BaRhSi (Pnma) by r2SCAN meta-GGA -> volume 27.0 Å³ per atom